First-principles data

When the (100) surface of BaMn3(P2O7)2 (space group P21/c) (ending in half a plane of MnO2 over O) is calculated with r2SCAN+U, the specific surface energy is 0.89 J m-2.

When a (102) slab of cadmium beryllium sulfide CdBeS2 (space group I-42d) (S termination above Cd2Be2S2) is calculated with r²SCAN, the specific surface energy is 0.53 J m-2.

When the (001) surface of Pd4Ge (space group Cmmm) (ending in half a plane of Pd over Pd2Ge) is calculated with r²SCAN, the specific surface energy is 1.51 J m-2.

We ran r²SCAN on the (001) surface of Ta7WSi16 (space group I4/mmm) and found that its specific surface energy is 2.03 J m-2.

When a (132) slab of magnesium cadmium sulfide Mg2CdS3 (space group Fdd2) is calculated with r²SCAN, the specific surface energy is 0.61 J m-2.

We ran r²SCAN on the Br1 Cl10 Cs4 I1 Sb2 (100) surface (space group P4mm) (remark: may be polar) and found that its specific surface energy is 0.13 J m-2.

When the Ruddlesden-Popper Ba2ZrO4 (100) surface (space group I4/mmm) (4.2 Å film) is calculated with HSE, the specific surface energy is 0.70 J m-2.

We ran r2SCAN+U on a (100) slab of tantalum molybdenum oxide TaMo2O6 (space group P42nm) (3 O termination above TaMo2) and found that its specific surface energy is 1.43 J m-2.

When the Al3 In1 Mg2 Se4 Te4 (021) surface (space group P2) is calculated with r2SCAN+rVV10 (remark: may be polar), the specific surface energy is 0.63 J m-2.

We ran r²SCAN on the (21-30) surface of YPt5 (space group P6/mmm) and found that its specific surface energy is 1.71 J m-2.

When the beta-GaSe (0001) surface (space group P63/mmc) (Se termination above Ga) is calculated with r2SCAN+rVV10, the specific surface energy is 0.13 J m-2.

We ran r²SCAN on the Ag1 Na1 O2 Sb2 Th2 (001) surface (space group P-4m2) and found that its specific surface energy is 0.68 J m-2.

When the intermetallic Ca3Ag2Sn3 (001) surface (space group Cmcm) is calculated with r²SCAN, the specific surface energy is 0.73 J m-2.

We ran GGA-PBEsol on the Cd2 Se1 Te1 (100) surface (space group P4/nmm) (8.3 Å film) and found that its specific surface energy is 0.18 J m-2.

We ran r²SCAN on the Li2 S3 Te1 (010) surface (space group P21/c) (11.3 Å film) (remark: doubtful: it includes the strain energy of another functional's geometry) and found that its specific surface energy is 1.03 J m-2.

We ran HISS on the intermetallic Ta5Mn4Fe (110) surface (space group P4/mmm) (8.6 Å film) (remark: doubtful: it includes the strain energy of another functional's geometry) and found that its specific surface energy is 2.32 J m-2.

We ran HSE on the (10-11) surface of CoPt2Al4 (space group R-3m) (10.7 Å film) (remark: doubtful: it includes the strain energy of another functional's geometry) and found that its specific surface energy is 1.98 J m-2.

We ran r2SCAN+SOC on the intermetallic MgZrZn2 (110) surface (space group P4/mmm) (4.4 Å film) and found that its specific surface energy is 1.23 J m-2.

We ran r²SCAN on the (001) surface of orthorhombic CaVO3 (space group Pnma) and found that its specific surface energy is 1.13 J m-2.

When the intermetallic TiV2 (103) surface (space group I4/mmm) is calculated with r²SCAN, the specific surface energy is 2.18 J m-2.

When a (021) slab of hafnium tin carbide Hf3SnC (space group Cmcm) is calculated with r²SCAN, the specific surface energy is 2.00 J m-2.

We ran r²SCAN on the (201) surface of ScZr2Ga2 (space group P4/mbm) and found that its specific surface energy is 1.70 J m-2.

When a (10-17) slab of ecandrewsite (ZnTiO3) is calculated with r2SCAN+rVV10, the specific surface energy is 1.07 J m-2.

When a (100) slab of potassium mercury tin telluride K2HgSnTe4 (space group I-42m) is calculated with r²SCAN, the specific surface energy is 0.20 J m-2.

When the Ge1 S2 Sr3 (312) surface (space group C2/m) is calculated with r2SCAN+rVV10, the specific surface energy is 0.78 J m-2.

We ran r²SCAN on the As2 In1 Pd7 Sb2 (001) surface (space group C2/m) (15.1 Å film) and found that its specific surface energy is 1.21 J m-2.

When the (010) surface of Ag3PS4 (space group Pmn21) is calculated with r²SCAN, the specific surface energy is 0.18 J m-2.

When the intermetallic NiPd2Ag (101) surface (space group P4/mmm) is calculated with r²SCAN, the specific surface energy is 1.49 J m-2.

We ran r²SCAN on the C1 Si1 (021) surface (space group Pnma) and found that its specific surface energy is 2.63 J m-2. In experiments on C1 Si1 (phase not stated), the mean surface energy is 2.8 J/m² (ceramic).

When a (001) slab of barium iron arsenide BaFe2As2 (space group I4/mmm) (a half-occupied layer of Ba termination above As) is calculated with r²SCAN, the specific surface energy is 0.67 J m-2.

When the A-type Y2O3 (10-11) surface (22.1 Å film) is calculated with OFR2 (remark: doubtful: it includes the strain energy of another functional's geometry), the specific surface energy is 2.05 J m-2. Experimentally, Y2O3 (cubic, Ia-3) has a mean surface energy of 1.66 J/m² (surface enthalpy).

When the zircon ScVO4 (101) surface is calculated with r²SCAN, the specific surface energy is 0.83 J m-2.